AgInCuSn (Pm) by PET-OMAD-S (machine-learned potential) => volume of the conventional unit cell (Z = 2) 155.8 Å³
Cu₂HgSiSe₄ (I4̄2m) by r²SCAN0 => volume of the conventional unit cell (Z = 2) 357.3 Å³
RbBrF4 (I4/mcm) by r²SCAN+rVV10 => volume of the conventional unit cell 453.8 Å³, number of formula units Z 4
PtNi₃Cu₂Al₄ (P3m1) by DFT-PBE => volume of the conventional unit cell 142.2 Å³, number of atoms in the cell 10
Ti2V10CrMo3 (Pmmm) by PET-OMat-S (machine-learned potential) => volume of the conventional unit cell 225.2 Å³, number of atoms in the cell 16
alpha-GeTe (R3m) by DFT-r2SCAN => volume of the conventional unit cell (hexagonal axes) 167.2 Å³, number of formula units Z 3
GeSi3 (P3m1) by GFN1-xTB (tight binding) => volume of the conventional unit cell (4 atoms) 90.22 Å³, volume per atom 22.56 Å³
Mg₂Sc₂Co (I4/mmm) by DFT (LDA) => volume of the conventional unit cell 186.5 Å³, number of formula units Z 2, volume per atom 18.65 Å³
Au₂PbPSb (Amm2) by DFT-PBEsol => volume of the conventional unit cell (20 atoms) 504.1 Å³
KNaBa₂B₁₂Se₂ (C222₁) by DFT-r2SCAN => volume of the conventional unit cell 1082 Å³, number of atoms in the cell 72
Sr4P3N (Cm) by r²SCAN+SOC => volume of the conventional unit cell 501.0 Å³, number of formula units Z 2
V5CrFe2 (I4/mmm) by DFT-r2SCAN => volume of the conventional unit cell (16 atoms) 203.5 Å³, volume per atom 12.72 Å³
Sr₂Si₅N₈ (Cc) by DFT-r2SCAN => volume of the conventional unit cell (Z = 4) 747.6 Å³
Heusler Ru2MnSi (Fm-3m) by DFT-r2SCAN => volume of the conventional unit cell 203.5 Å³, number of formula units Z 4, volume per atom 12.72 Å³
LiVO(PO₄)·2H₂O (Cmce) by r²SCAN+U => volume of the conventional unit cell 1025 Å³, number of formula units Z 8
TaV₂CN₂ (Amm2) by DFT-PBE => volume of the conventional unit cell (Z = 2) 115.9 Å³
CsNbWO₆ (P4₁) by BEEF-vdW => volume of the conventional unit cell (36 atoms) 592.9 Å³, volume per atom 16.47 Å³
Sr5Cd (P4/mmm) by SevenNet-0 (machine-learned potential) => volume of the conventional unit cell (Z = 1) 286.6 Å³
LaSbSe (I4/mmm) by DFT-PBEsol => volume of the conventional unit cell (Z = 4) 325.3 Å³
cesium tantalate (Pm3̄m) by DFT-PBEsol => volume of the conventional unit cell (5 atoms) 68.79 Å³
AsBi₃P₂ (Cm) by r²SCAN+D3(BJ) => volume of the conventional unit cell 337.6 Å³, number of atoms in the cell 12
MoPd2 (R-3m) by PET-MAD-S 1.6 (machine-learned potential) => volume of the conventional unit cell (hexagonal axes) 137.3 Å³, number of atoms in the cell 9
AgBiOS (P4/nmm) by r²SCAN+rVV10 => volume of the conventional unit cell (Z = 2) 140.5 Å³
In₂Ga₃N₅ (R3m) by GFN1-xTB (tight binding) => volume of the conventional unit cell (hexagonal axes) 433.8 Å³, number of formula units Z 3
Co₂AsI (P6̄m2) by DFT-PBEsol => volume of the conventional unit cell 64.37 Å³, number of formula units Z 1
magnesium germanium nitride (I4̄2d) by DFT-PBEsol => volume of the conventional unit cell 188.4 Å³, number of atoms in the cell 16
Sc₈C₄S₂TeSe (Imm2) by DFT-PBEsol => volume of the conventional unit cell 505.3 Å³, number of formula units Z 2
Sb₂Se₂Te (R3̄m) by vdW-DF => volume of the conventional unit cell (hexagonal axes, Z = 3) 490.7 Å³
Zr₂CuZn₂Al (C2/m) by DFT-r2SCAN => volume of the conventional unit cell 196.8 Å³, number of atoms in the cell 12
SbAl₂P₃ (P3m1) by DFT-PBE => volume of the conventional unit cell 144.5 Å³, number of formula units Z 1, volume per atom 24.09 Å³
Cu₂ZnIn₂S₅ (Cm) by DFT-HSE06 => volume of the conventional unit cell (Z = 2) 424.8 Å³
Sr2PtSe (P4/mmm) by DFT-r2SCAN => volume of the conventional unit cell (4 atoms) 119.9 Å³